[r²SCAN+U] MnPtIrO6 in P-31c: theoretical band gap = 0.00 eV
[HSE06] orthorhombic Ba2LaGaSe5 in No. 36: theoretical band gap = 1.76 eV